Computed values

r2SCAN+rVV10 predicts that VYCsS4 [No. 11] has a magnetic moment of 0.1 μB/atom.
r2SCAN50 predicts that ErCsS2 [No. 166] has a magnetic moment of 0.8 μB/atom.